Calculated properties

At the r²SCAN level, YNi2Si [P63/mmc] shows a plasma frequency of 5.30 eV, a rms Fermi velocity of 5.29 ×10⁵ m/s, a resistivity times mean free path of 10.4 ×10⁻¹⁶ Ω m², a lowest plasma frequency of 4.06 eV, a highest plasma frequency of 5.83 eV and a resistivity times mean free path along best axis of 8.77 ×10⁻¹⁶ Ω m².
At the r²SCAN level, Ni2Ga2Si [P-3m1] shows a plasma frequency of 5.51 eV, a rms Fermi velocity of 7.93 ×10⁵ m/s, a resistivity times mean free path of 13.4 ×10⁻¹⁶ Ω m², a lowest plasma frequency of 4.40 eV, a highest plasma frequency of 5.98 eV and a resistivity times mean free path along best axis of 11.6 ×10⁻¹⁶ Ω m².
At the r²SCAN level, MgRuGe2 [Cmcm] shows a plasma frequency of 2.64 eV, a rms Fermi velocity of 4.29 ×10⁵ m/s, a resistivity times mean free path of 36.2 ×10⁻¹⁶ Ω m², a lowest plasma frequency of 2.40 eV, a highest plasma frequency of 2.77 eV and a resistivity times mean free path along best axis of 34.4 ×10⁻¹⁶ Ω m².
At the r²SCAN level, monoclinic La₂MgRu₂ [C2/c] shows a plasma frequency of 1.56 eV, a rms Fermi velocity of 3.14 ×10⁵ m/s, a resistivity times mean free path of 68.5 ×10⁻¹⁶ Ω m², a lowest plasma frequency of 1.36 eV, a highest plasma frequency of 1.68 eV and a resistivity times mean free path along best axis of 60.6 ×10⁻¹⁶ Ω m².
At the r²SCAN level, hexagonal Zr₃NiIr₂Al₃ [P6̄2m] shows a plasma frequency of 3.52 eV, a rms Fermi velocity of 4.31 ×10⁵ m/s, a resistivity times mean free path of 19.0 ×10⁻¹⁶ Ω m², a lowest plasma frequency of 1.69 eV, a highest plasma frequency of 5.62 eV and a resistivity times mean free path along best axis of 7.95 ×10⁻¹⁶ Ω m².
At the r²SCAN level, tetragonal La₂Ag₃In₄Al [P4̄m2] shows a plasma frequency of 4.36 eV, a rms Fermi velocity of 6.57 ×10⁵ m/s, a resistivity times mean free path of 18.4 ×10⁻¹⁶ Ω m², a lowest plasma frequency of 3.29 eV, a highest plasma frequency of 4.80 eV and a resistivity times mean free path along best axis of 15.3 ×10⁻¹⁶ Ω m².
At the r2SCAN+rVV10 level, orthorhombic Ba₃AgAs₄ [Immm] shows a plasma frequency of 1.76 eV, a rms Fermi velocity of 4.47 ×10⁵ m/s, a resistivity times mean free path of 75.4 ×10⁻¹⁶ Ω m², a lowest plasma frequency of 0.59 eV, a highest plasma frequency of 2.92 eV and a resistivity times mean free path along best axis of 27.9 ×10⁻¹⁶ Ω m².
According to r²SCAN, CsCl-type YbIr has a plasma frequency of 5.35 eV, a rms Fermi velocity of 3.24 ×10⁵ m/s, a resistivity times mean free path of 9.53 ×10⁻¹⁶ Ω m² and a spin polarisation of current of 51 %.
According to r2SCAN+rVV10, Eu3CdO [Pm-3m] has a plasma frequency of 2.88 eV, a rms Fermi velocity of 2.35 ×10⁵ m/s, a resistivity times mean free path of 22.2 ×10⁻¹⁶ Ω m² and a spin polarisation of current of -73 %.
At the r²SCAN level, tetragonal Ti₈RhCu₃ [P4/mmm] shows a plasma frequency of 3.08 eV, a rms Fermi velocity of 3.65 ×10⁵ m/s, a resistivity times mean free path of 19.7 ×10⁻¹⁶ Ω m², a lowest plasma frequency of 1.77 eV, a highest plasma frequency of 3.56 eV and a resistivity times mean free path along best axis of 14.5 ×10⁻¹⁶ Ω m².
According to r²SCAN, monoclinic CoFe₂Se₄ [C2/m] has a plasma frequency of 1.69 eV, a rms Fermi velocity of 2.58 ×10⁵ m/s, a resistivity times mean free path of 48.2 ×10⁻¹⁶ Ω m², a lowest plasma frequency of 0.81 eV, a highest plasma frequency of 2.03 eV and a resistivity times mean free path along best axis of 35.5 ×10⁻¹⁶ Ω m².
At the r²SCAN level, orthorhombic Zr₄Ru₃Cu [Pmmm] shows a plasma frequency of 4.35 eV, a rms Fermi velocity of 5.03 ×10⁵ m/s, a resistivity times mean free path of 14.2 ×10⁻¹⁶ Ω m², a lowest plasma frequency of 3.50 eV, a highest plasma frequency of 4.76 eV and a resistivity times mean free path along best axis of 11.9 ×10⁻¹⁶ Ω m².
At the r2SCAN+rVV10 level, tetragonal La₂Bi [I4/mmm] shows a plasma frequency of 2.83 eV, a rms Fermi velocity of 3.60 ×10⁵ m/s, a lowest plasma frequency of 1.47 eV and a highest plasma frequency of 3.31 eV.
At the r²SCAN level, tetragonal LaNi₂SnSb [P4/nmm] shows a plasma frequency of 3.62 eV, a rms Fermi velocity of 3.68 ×10⁵ m/s, a resistivity times mean free path of 15.4 ×10⁻¹⁶ Ω m², a lowest plasma frequency of 2.63 eV, a highest plasma frequency of 4.02 eV and a resistivity times mean free path along best axis of 12.9 ×10⁻¹⁶ Ω m².
At the r²SCAN level, Co3Al [Fm-3m] shows a plasma frequency of 6.87 eV, a rms Fermi velocity of 5.41 ×10⁵ m/s, a resistivity times mean free path of 8.22 ×10⁻¹⁶ Ω m² and a spin polarisation of current of 83 %.
At the r²SCAN level, rhombohedral Y₂CO [R3̄m] shows a plasma frequency of 0.38 eV, a rms Fermi velocity of 2.36 ×10⁵ m/s, a resistivity times mean free path of 935 ×10⁻¹⁶ Ω m², a lowest plasma frequency of 0.33 eV, a highest plasma frequency of 0.41 eV and a resistivity times mean free path along best axis of 861 ×10⁻¹⁶ Ω m².
According to r2SCAN+U, cubic Cu₃ZnCo₄O₁₂ [Im3̄] has a plasma frequency of 1.53 eV, a rms Fermi velocity of 1.56 ×10⁵ m/s, a resistivity times mean free path of 34.2 ×10⁻¹⁶ Ω m² and a spin polarisation of current of -33 %.
According to r²SCAN, rhombohedral Sc₄Ni₂PtZn [R3̄m] has a plasma frequency of 3.59 eV, a rms Fermi velocity of 3.68 ×10⁵ m/s, a resistivity times mean free path of 15.3 ×10⁻¹⁶ Ω m², a lowest plasma frequency of 3.56 eV, a highest plasma frequency of 3.66 eV and a resistivity times mean free path along best axis of 15.2 ×10⁻¹⁶ Ω m².
At the r²SCAN level, monoclinic Ni₈Ir₂Ge [C2/m] shows a plasma frequency of 2.88 eV, a rms Fermi velocity of 1.84 ×10⁵ m/s, a resistivity times mean free path of 13.5 ×10⁻¹⁶ Ω m², a lowest plasma frequency of 2.57 eV, a highest plasma frequency of 3.20 eV and a resistivity times mean free path along best axis of 11.0 ×10⁻¹⁶ Ω m².
According to r²SCAN, tetragonal LaY₄Al [P4/mmm] has a plasma frequency of 2.31 eV, a rms Fermi velocity of 3.01 ×10⁵ m/s, a resistivity times mean free path of 30.3 ×10⁻¹⁶ Ω m², a lowest plasma frequency of 1.39 eV, a highest plasma frequency of 2.65 eV and a resistivity times mean free path along best axis of 23.7 ×10⁻¹⁶ Ω m².
At the r²SCAN level, tetragonal Y₃In [I4/mmm] shows a plasma frequency of 1.28 eV, a rms Fermi velocity of 1.71 ×10⁵ m/s, a resistivity times mean free path of 59.9 ×10⁻¹⁶ Ω m², a lowest plasma frequency of 1.26 eV, a highest plasma frequency of 1.30 eV and a resistivity times mean free path along best axis of 57.1 ×10⁻¹⁶ Ω m².
According to r²SCAN, monoclinic La₅Ni₂Pd₅ [C2/m] has a plasma frequency of 2.83 eV, a rms Fermi velocity of 3.21 ×10⁵ m/s, a resistivity times mean free path of 21.1 ×10⁻¹⁶ Ω m², a lowest plasma frequency of 2.56 eV, a highest plasma frequency of 2.99 eV and a resistivity times mean free path along best axis of 18.8 ×10⁻¹⁶ Ω m².
According to r²SCAN, Sc2RhIr [P4/mmm] has a plasma frequency of 3.50 eV, a rms Fermi velocity of 5.58 ×10⁵ m/s, a resistivity times mean free path of 25.2 ×10⁻¹⁶ Ω m², a lowest plasma frequency of 3.33 eV, a highest plasma frequency of 3.83 eV and a resistivity times mean free path along best axis of 21.1 ×10⁻¹⁶ Ω m².
At the r2SCAN+rVV10 level, monoclinic MnCrS₄ [P2/m] shows a plasma frequency of 2.56 eV, a rms Fermi velocity of 3.55 ×10⁵ m/s, a resistivity times mean free path of 28.2 ×10⁻¹⁶ Ω m², a lowest plasma frequency of 2.29 eV, a highest plasma frequency of 2.83 eV and a resistivity times mean free path along best axis of 22.3 ×10⁻¹⁶ Ω m².